Simulation summary

compound, symmetry, theory, P_sp [μC/cm²], upper-bound estimate of the polarization reversal barrier E_b [meV atom⁻¹], upper bound on the polar well depth [meV atom⁻¹], intrinsic coercive field E_c (upper bound) [MV/cm], total-energy difference E(nonpolar reference) − E(polar) [meV atom⁻¹]
InO(OH) (indium oxide hydroxide), "Pmn2₁, No. 31", DFT (r2SCAN), 14.6, 16.8, 16.8, 28.0, 16.8